First-principles data

* ZrNbVN (P4mm): PBEsol+DMFT electronic heat capacity coefficient γ 8.396 mJ/(mol K²)
* tetragonal Fe4RuZr5 (P4/mmm): PBEsol+DMFT electronic heat capacity coefficient γ 18.84 mJ/(mol K²)
* tetragonal TiSe2 (I4_1/amd): PBEsol+DMFT electronic heat capacity coefficient γ 1.515 mJ/(mol K²)
* tetragonal Ta8V (I4/mmm), with the lattice vectors of VMo8: PBEsol+DMFT electronic heat capacity coefficient γ 24.651 mJ/(mol K²)
* trigonal VW2Se4Te2 (P3m1), biaxially strained by -2% in the (0001) plane: PBEsol+DMFT electronic heat capacity coefficient γ 34.785 mJ/(mol K²)
* hexagonal Co6ZrP4 (P-6m2): PBEsol+DMFT electronic heat capacity coefficient γ 24.90 mJ/(mol K²)
* cubic Co7W (Fm-3m), biaxially strained by +2% in the (001) plane: PBEsol+DMFT electronic heat capacity coefficient γ 74.624 mJ/(mol K²)
* rhombohedral BC2V6 (R-3), biaxially strained by +0.5% in the (0001) plane: PBEsol+DMFT electronic heat capacity coefficient γ 24.111 mJ/(mol K²)
* monoclinic PdCo3Se4S4 (C2/m): PBEsol+DMFT electronic heat capacity coefficient γ 13.02 mJ/(mol K²)
* tetragonal Ru2YSiP (I4mm), with the lattice vectors of YFe2SiP: PBEsol+DMFT electronic heat capacity coefficient γ 4.545 mJ/(mol K²)
* SrNiSn (C2/m): PBEsol+DMFT electronic heat capacity coefficient γ 5.310 mJ/(mol K²)
* trigonal Rh2LaO6 (P-31m): PBEsol+DMFT electronic heat capacity coefficient γ 57.051 mJ/(mol K²)
* (0 0 1) tetragonal AlFeGe surface (P4/nmm), t_film = 5.5 Å: PBEsol+DMFT electronic heat capacity coefficient γ 8.445 mJ/(mol K²)
* Pd9NiSb2 (P4/mmm): PBEsol+DMFT electronic heat capacity coefficient γ 36.78 mJ/(mol K²)
* tetragonal NiPtZnTa (I-4m2): PBEsol+DMFT electronic heat capacity coefficient γ 6.372 mJ/(mol K²)
* trigonal Ni2IrV2Si4 (P3m1), under uniaxial strain of -1% in the [0001] direction: PBEsol+DMFT electronic heat capacity coefficient γ 40.275 mJ/(mol K²)